r2SCAN run on Ba5C2Mn6P6 in I4/mmm, tetragonal finished: mass density = 4.70 g/cm^3, E_hull (compound itself excluded from the hull) = 56 meV atom⁻¹, E_coh = 4.27 eV/atom, total density of states (TDOS) at EF = 0.45 per eV per atom
r2SCAN+U run on Cr4Li3O8 in R-3m, rhombohedral finished: volume = 9.3 Å^3/atom
PBE run on FeNiY in P4/nmm, tetragonal finished: mass density = 6.32 g/cm^3, E_hull (compound itself excluded from the hull) = 262 meV atom⁻¹, E_coh = 4.65 eV/atom, total density of states (TDOS) at EF = 1.30 per eV per atom
RPBE run on Al2NdNi(010) in Cmcm, orthorhombic (remark: on (010), nearest to Al) finished: activation barrier Ea for dissociating gaseous N2 on the surface, calculated with the RPBE functional = 0.27 eV, DFT-RPBE N2 dissociation barrier relative to the adsorbed molecule = 0.89 eV, RPBE transition-state energy for N2 dissociation = 0.27 eV, dissociative chemisorption energy of N2 with fragments on neighbouring sites at the RPBE level = -1.55 eV
DD-r2SCANH with spin-orbit coupling run on double perovskite Cs2NaScCl6 in Fm-3m finished: difference between the lowest direct and fundamental band gaps (E_dir − Eg) in DD-r2SCANH = 0.00 eV
PBEsol run on CsCl-type HfRh finished: magnetic moment per atom = 0.00 Bohr magnetons per atom
PBEsol, from the optical spectrum run on Al2MgPt2 in P-3m1, trigonal, wavelength: 633, thickness: 10 finished: conduction-electron plasma energy = 6.31 eV
PBEsol run on BaSb2Sn2 in P-3m1, trigonal finished: lowest q = 0 optical phonon frequency ν_opt (minus sign if imaginary) = 36.67 cm-1
r2SCAN run on B4Bi2O6Se3 in P-3, trigonal finished: volume = 17.9 Å^3/atom
PBEsol+DMFT at 600 K run on B2CoO4 in I-42d, tetragonal, double counting: following, kelvin: 600 finished: magnetic-ion character at the poorer band edge in DMFT, set to 0 if gapless or if a wide band determines the gap = 85 %, site-averaged persistent magnetic moment μ_Co in DMFT = 2.9 Bohr magnetons
PBE+D3(BJ) run on tolbachite (CuCl2) in C2/m, sheet, 2 layers finished: cleavage energy = 0.22 J/m2
r2SCAN+rVV10 run on HPd3Y in Pm-3m, cubic finished: mass density = 9.71 g/cm^3, E_coh = 4.71 eV/atom, total density of states (TDOS) at EF = 0.24 per eV per atom
HSE06 run on graphite (C) in P63/mmc, neutral C vacancy (site 1 of 2), under +3% of biaxial strain in the (0001) plane, 48-atom cell (remark: doubtful: the moment doesn't fit the electron count, so bands are partly filled on this k-mesh) finished: theoretical energy of the lowest unoccupied state relative to the highest occupied state = 0.000 eV, total spin magnetic moment of the cell = 3 Bohr magnetons, maximum atom-resolved spin moment = 0.324 Bohr magnetons
r2SCAN run on CsAlTiO4 in F-43m finished: mass density = 3.27 g/cm^3, E_hull (compound itself excluded from the hull) = 6 meV atom⁻¹, E_coh = 5.97 eV/atom
r2SCAN+rVV10 run on CuScSe4Si in I-4, tetragonal finished: compression modulus = 44 GPa
r2SCAN+rVV10 run on Ra3PdSe5 in P21/m finished: mass density = 6.56 g/cm^3, E_hull (compound itself excluded from the hull) = 78 meV atom⁻¹, E_coh = 4.09 eV/atom
PBE run on LiLaTe2 in Pnma finished: mass density = 5.34 g/cm^3, E_hull (compound itself excluded from the hull) = 21 meV atom⁻¹, E_coh = 4.05 eV/atom
PET-OMAD-S (machine-learned potential) run on CdZn3Se4 in Cm (remark: without LO-TO splitting) finished: top zone-centre optical mode = 214 cm-1
PBEsol run on Al2InN3 in Cc, monoclinic, -1.5% biaxial strain in the (010) plane finished: harmonic average of the effective mass of holes over crystal directions = 0.750 m₀, energy relative to the unstrained structure = 5.708 meV atom⁻¹, mean in-plane stress σ∥ (positive = tensile) = -5.020 GPa
r2SCAN+U run on LiFeRuO4 in Cm finished: theoretical band-gap energy = 0.00 eV
r2SCAN run on HTa in P3_121, trigonal finished: volume = 10.2 Å^3/atom
rev-vdW-DF2 run on MoSeTe in P-3m1, sheet, 1 layer finished: cleavage energy = 0.37 J/m2
PET-OMAD-S (machine-learned potential) run on ordered Mg0.75Zn0.25Te in P-43m, cubic finished: aggregate shear-wave velocity VS = 1.758 km s⁻¹, elastic Debye temperature θD = 185.3 K
r2SCAN run on WC-type NbN in P-6m2 finished: mass density = 8.17 g/cm^3, E_hull (compound itself excluded from the hull) = 6 meV atom⁻¹, E_coh = 6.93 eV/atom, total density of states (TDOS) at EF = 0.08 per eV per atom; vs observed: NbN (NaCl type, Fm-3m): cohesive energy 7.405 eV per atom; NbN (δ, cubic, B1 (rock-salt), Fm-3m): density 8.47 g/cm³ (calculated from X-ray lattice constants)
r2SCAN+rVV10 run on antifluorite Rb2S in Fm-3m, cubic finished: compression modulus = 19 GPa
r2SCAN run on Cs3Rh6Bi2As4 in I4/mmm finished: magnetic moment per atom = 0.00 Bohr magnetons per atom
PBEsol run on Mg3Hg2Sn in Pmma, wavelength: 250, thickness: 10 finished: b* value = -1, C* = 7, integrated solar absorptance A_sol of an optically flat surface = 15 %, light transmittance τv of a layer of thickness 10 nm under daylight illumination = 24 %, spectral bandwidth of optical hyperbolicity = 0.00 eV, 250 nm reflectivity contrast between light polarizations = 5 points
r2SCAN run on AuCd in P6_3/mmc, hexagonal, on the lattice of AuSn finished: intrinsic resistivity at 300 K = 6.4 uOhm cm
r2SCAN+rVV10 run on CoFeH4O4 in C2/m, monoclinic finished: mass density = 3.82 g/cm^3, E_hull (compound itself excluded from the hull) = 85 meV atom⁻¹, E_coh = 4.18 eV/atom
r2SCAN run on NaLi2AlF6 in P42/n finished: volume = 9.7 Å^3/atom
r2SCAN run on TiMoN2 in Imm2, -2.4% biaxial strain in the (001) plane finished: energy relative to the unstrained structure = 31.38 meV atom⁻¹, mean in-plane stress σ∥ (positive = tensile) = -21.87 GPa
r2SCAN run on PbSe3Zr in Pnma, orthorhombic finished: mass density = 6.70 g/cm^3, E_hull (compound itself excluded from the hull) = 66 meV atom⁻¹, E_coh = 4.37 eV/atom